Computed values

Al6CuIr2 [P-3m1]
functional: TM
ΔE_f: -0.4 eV/atom

CsK2TlCl4 [P2/m]
functional: r2SCAN+rVV10
ΔE_f: -2.0 eV/atom

Cd3ZnTe4 [P-43m]
functional: HSEsol
ΔE_f: -0.5 eV/atom

Cr3RhP4 [Pm]
functional: DFT (r2SCAN)
ΔE_f: -0.6 eV/atom